Simulation summary

Task: estimate the r2SCAN+rVV10 result for C20H18B2N2O12 (P-1).
Answer: electron effective mass m* 7.10 mₑ

Q: What does DFT-PBEsol give for MgZn3Se3Te (Pmm2)?
A: The electron effective mass m* is 0.11 mₑ.

Q: What does v2-sregTM give for CS2 (P42/mnm)?
A: The electron effective mass m* is 1.63 mₑ.

Task: estimate the DFT-r2SCAN result for MgBeSi2As4 (I-4).
Answer: electron effective mass m* 0.40 mₑ

Q: What does AK13 give for GaAl4As2Sb3 (I-4m2) (-0.5% biaxial strain parallel to (001))?
A: The electron effective mass m* is 0.27 mₑ.

Q: What does DFT-r2SCAN give for Fr3GaF6 (Fm-3m)?
A: The electron effective mass m* is 0.37 mₑ.

Q: What does DFT-r2SCAN give for Mg2CdZnS4 (P3m1) (-1.2% biaxial strain parallel to (0001))?
A: The electron effective mass m* is 0.24 mₑ.

Q: What does HSE06+D3 give for ZrS3 (Cmcm) (+1.5% uniaxial strain along [001])?
A: The electron effective mass m* is 0.74 mₑ.